First-principles data

crystal & space group & system & method & surface ionisation energy [eV] \\
\hline
lutetium titanate (Lu$_2$Ti$_2$O$_7$) & C2/m, No. 12 & (001) face, outermost layer a half-occupied layer of O, subsurface Ti, from the bulk band edges & r²SCAN & 7.58 \\